DFT results

orthorhombic ScLaS3 [Pnma]; r²SCAN+rVV10; net moment m per formula unit: 0.00 μB
tetragonal In2Be3O4 [I-42m]; DFT-r2SCAN; net moment m per formula unit: 0.00 μB
trigonal Mn6Sr2BaO12 [P3]; PBE+U (remark: another spin order may be lower); net moment m per formula unit: 24.00 μB
BaPdMnGa [Cm]; DFT-HSE06 (remark: another spin order may be lower); net moment m per formula unit: 4.08 μB
C2/c FeSiO3 clinopyroxene; r²SCAN+U; net moment m per formula unit: 0.00 μB
InGaAl2O6 [C2/c]; DFT-r2SCAN; net moment m per formula unit: 0.00 μB
cubic Al16Ni7Sc6 [Fm-3m]; DFT-PBE; net moment m per formula unit: 0.00 μB
MoFe3 [Cmcm]; DFT-r2SCAN (remark: doubtful; another spin order may be lower); net moment m per formula unit: 6.63 μB
monoclinic Ba2GeTe2Se2 [P21/m]; r²SCAN+rVV10; net moment m per formula unit: 0.00 μB
rhombohedral CdHgO2 [R-3m]; r²SCAN+rVV10; net moment m per formula unit: 0.00 μB
MoRe2AlSi [I4mm]; DFT-r2SCAN; net moment m per formula unit: 0.00 μB
CsFeO2 [Fd-3m]; LDA (VWN) (remark: not the ground state); net moment m per formula unit: 3.73 μB
rhombohedral UH2Br [R-3m]; r²SCAN+rVV10; net moment m per formula unit: 0.00 μB
triclinic Hf3Lu4O12 [P-1]; r²SCAN+rVV10; net moment m per formula unit: 0.00 μB
Cs5AuAs2 [R-3m]; r²SCAN+rVV10; net moment m per formula unit: 0.00 μB
tetragonal CdHgMg2Se4 [I-4]; r²SCAN+rVV10; net moment m per formula unit: 0.00 μB
cubic HgPtBa2 [Fm-3m]; DFT-r2SCAN; net moment m per formula unit: 0.00 μB
MnIr8 [I4/mmm]; DFT-HSE06; net moment m per formula unit: 0.67 μB
triclinic C16H16CuN2O5 [P-1]; r²SCAN+rVV10; net moment m per formula unit: 0.00 μB
CuMnCl3 [R-3]; r²SCAN+U (remark: the magnetic order is undecided); net moment m per formula unit: 0.00 μB
hexagonal BeMg2P2 [P63/mmc]; DFT-r2SCAN; net moment m per formula unit: 0.00 μB
orthorhombic NiThSi2 [Cmcm]; DFT-r2SCAN; net moment m per formula unit: 0.00 μB
orthorhombic CdCa2As2 [Cmc21]; HSEsol; net moment m per formula unit: 0.00 μB
orthorhombic GaIn3Br4 [Cmcm]; r²SCAN+rVV10; net moment m per formula unit: 0.00 μB
HfBr [R-3m]; r²SCAN+D4; net moment m per formula unit: 0.00 μB
HfTi2Li3 [P4/mmm]; DFT-PBEsol (remark: another spin order may be lower); net moment m per formula unit: 0.82 μB
trigonal Ti6O2N [P-31m]; DFT-r2SCAN; net moment m per formula unit: 0.00 μB
orthorhombic CoMnSiO4 [Pnma]; PBE+U; net moment m per formula unit: 0.00 μB
cubic PtCo4Ti [F-43m]; DFT (LDA); net moment m per formula unit: 4.68 μB
orthorhombic BaGeSe3 [Cmce]; r²SCAN+rVV10; net moment m per formula unit: 0.00 μB
LaScSn [I4/mmm]; DFT-r2SCAN; net moment m per formula unit: 1.00 μB
tetragonal CoZn2MnSe4 [P-42m]; HSE03 (remark: another spin order may be lower); net moment m per formula unit: 8.0 μB